First-principles data

## YRh₂Sn (space group I4/mmm), [110]–[001] shear strain: +3%
HSE06 results
wavenumber of the lowest-lying optical phonon at the Brillouin zone centre (negative if imaginary): 120.3 cm-1